## In₅AlSb₅As (P3m1, trigonal)
PET-OMAD-S (machine-learned potential) results
cell volume (Z = 1): 390.6 Å³
volume per atom: 32.55 Å³

## Sc₂Rh₄ZnSn (R3̄m, rhombohedral)
PET-OMat-S (machine-learned potential) results
volume of the conventional unit cell (hexagonal axes, 24 atoms): 383.0 Å³

## Au₂In₃Sb₂ (Fmm2, orthorhombic)
PET-OMat-S (machine-learned potential) results
volume of the conventional unit cell (Z = 4): 679.1 Å³

## γ-Ni₃₁Si₁₂
LDA results
unit cell volume (43 atoms): 442.9 Å³

## zinc tin nitride (P3m1, trigonal)
GGA-PBE results
cell volume: 55.89 Å³
number of formula units Z: 1

## hafnium dodecaboride (Fm3̄m, cubic)
r²SCAN results
unit cell volume (Z = 4): 400.9 Å³

## TiNi₂ (Fd3̄m, cubic)
HSE06 results
unit cell volume: 292.6 Å³
number of atoms in the cell: 24
volume per atom: 12.19 Å³

## TiNi₆Ge₃Si₃ (P6̄m2, hexagonal)
GGA-PBEsol results
volume of the unit cell (Z = 1): 159.7 Å³

## 3R-tungsten disulfide (R3m, rhombohedral)
LDA results
unit cell volume (hexagonal axes, Z = 3): 153.6 Å³
volume per atom: 17.07 Å³

## Mg₃Cu₂In (P4/mmm, tetragonal)
OFR2 results
unit cell volume (Z = 1): 103.2 Å³

## Cd₂BeZnS₃Se (Pm, monoclinic)
GGA-PBEsol results
cell volume V: 168.8 Å³
number of formula units Z: 1

## In₂PAs (R3m, rhombohedral)
GFN1-xTB (tight binding) results
unit cell volume (hexagonal axes): 326.9 Å³
number of formula units Z: 3
volume per atom: 27.24 Å³

## Sc2ZrPd2Pt (Immm)
HSE06 results
conventional cell volume (Z = 2): 224.7 Å³

## Hf₂ZrCN₂ (I4/mmm, tetragonal)
PET-MAD-S 1.6 (machine-learned potential) results
cell volume V: 145.6 Å³
number of formula units Z: 2

## Ba₂ZnAsBi (Ima2, orthorhombic)
GGA-PBE results
unit-cell volume (Z = 4): 697.0 Å³

## K₂TlCl₃ (Immm, orthorhombic)
HSE06 results
volume of the unit cell (Z = 2): 394.0 Å³
volume per atom: 32.83 Å³

## NaHSe (Ama2)
r²SCAN results
unit cell volume: 295.4 Å³
number of atoms in the cell: 12
volume per atom: 24.62 Å³

## Pb4SnSe3Te2 (R3m)
PET-OMat-S (machine-learned potential) results
cell volume V (hexagonal axes): 949.6 Å³
number of formula units Z: 3

## CaMg₃H₄N₄ (P2, monoclinic)
TM results
unit-cell volume (Z = 1): 123.8 Å³
volume per atom: 10.32 Å³

## KMgScTe₃ (Cmcm, orthorhombic)
r²SCAN results
cell volume (Z = 4): 788.4 Å³
volume per atom: 32.85 Å³

## PdTiSe₄ (P2/m, monoclinic)
r²SCAN+rVV10 results
cell volume V (6 atoms): 130.3 Å³

## molybdenum dioxide (I4₁md, tetragonal)
GGA-PBE results
unit-cell volume: 270.0 Å³
number of formula units Z: 8
volume per atom: 11.25 Å³

## KGaGeSeS₃ (P1, triclinic)
HSEsol results
unit cell volume (7 atoms): 189.2 Å³
volume per atom: 27.03 Å³

## Ba₄Hf₃SnO₁₂ (P4/mmm, tetragonal)
LAK results
cell volume (Z = 1): 293.4 Å³
volume per atom: 14.67 Å³